Crystal; Space group; Functional; Remark; Result
monoclinic K3BP2; C2/c; r2SCAN+rVV10; -; total spin moment 0.00 μB per formula unit
Na2BaU2O7; I4/mmm; r2SCAN+U; -; net moment per formula unit 0.00 μB
Ti2IrSn; I4/mmm; DFT-PBEsol; -; total magnetic moment 0.00 μB/formula unit
tetragonal SrMn2Sb2; I4/mmm; DFT (r2SCAN); -; magnetic moment per formula unit 0.00 μB
monoclinic Tl3CrU2S6; C2/m; r2SCAN+rVV10; -; magnetic moment per formula unit 9.0 μB
monoclinic TaPdPt2; P21/m; DFT (r2SCAN); -; magnetic moment 0.00 μB per formula unit
orthorhombic Y2Co2Zn; Immm; DFT (r2SCAN); -; net magnetic moment 2.09 μB per formula unit
rhombohedral TlScS2; R3m; hybrid DFT (HSE06); -; total magnetic moment 0.00 μB per formula unit
monoclinic As2TeSe; P21/m; vdW-DF-cx; -; magnetic moment 0.00 μB per formula unit
Li4Mn3O7; P1; DFT (r2SCAN); -; total spin moment per formula unit 11.00 μB
rhombohedral Co2NiCu2; R3m; LAK; another spin order may be lower; magnetic moment per formula unit 4.32 μB
B2 MnRh; -; vdW-DF-cx+SOC; other calculations of this phase find no net moment; magnetic moment 4.07 μB per formula unit
monoclinic SeO4; C2/c; rVV10; not the ground state; net magnetic moment 2.0 μB/formula unit
ZrPd2; I4/mmm; DFT (r2SCAN); -; net magnetic moment 0.00 μB/formula unit
tetragonal Fe4ZrN5; I-4; DFT (r2SCAN); -; magnetic moment 0.00 μB/formula unit
cubic La12Co6Cu; Im-3; DFT (r2SCAN); the magnetic order is undecided; total magnetic moment 0.8 μB/formula unit
Mn3Sn; Pm-3m; HISS; not the ground state; magnetic moment 13.54 μB/formula unit
rhombohedral Cu2Mg11Zn15Te27; R3m; DFT (r2SCAN); -; magnetic moment 0.00 μB/formula unit
monoclinic Ni2RhTe3; P21/m; r2SCAN+rVV10; -; magnetic moment 0.00 μB per formula unit
tetragonal Mn3Pd12Bi; P4/mmm; DFT (r2SCAN); -; magnetic moment 14.9 μB/formula unit
tetragonal FeCoPt2; P4/mmm; DFT-PBEsol; -; magnetic moment per formula unit 5.47 μB
monoclinic Ni2Pd4Cu3; C2/m; DFT (r2SCAN); -; magnetic moment per formula unit 2.27 μB
hexagonal Co12P7; P-6; DFT (r2SCAN); -; net moment per formula unit 0.00 μB
YFe11Si; P4/nmm; DFT (r2SCAN); -; magnetic moment per formula unit 28.70 μB
Ba3Sc2Ir2O12; Pn-3m; DFT (r2SCAN); -; total magnetic moment 0.00 μB per formula unit
Zn2Al2SbN5; C2; DFT (r2SCAN); -; magnetic moment 0.00 μB per formula unit
tetragonal Bi2HgO2Se2; P-4m2; HSE06+D3; -; magnetic moment 0.00 μB per formula unit
tetragonal Ru2NbIn; P4/mmm; r2SCAN+rVV10; -; magnetic moment 0.00 μB/formula unit
tetragonal TlScTe2; I4/mcm; r2SCAN+rVV10; -; net magnetisation 0.00 μB per formula unit
ThUF9; P422; DFT (r2SCAN); the magnetic order is undecided; magnetic moment per formula unit 1.00 μB
cubic W15Mo16Fe; F-43m; DFT (r2SCAN); the magnetic order is undecided; total spin moment per formula unit 3.02 μB
EuFe2Si2; I4/mmm; hybrid DFT (HSE06); other calculations of this phase find no net moment; total spin moment 11.79 μB/formula unit